DFT (PBEsol) run on InGaSb2 [P-4m2] finished: volume of the unit cell = 252.4 Å³, number of formula units Z = 2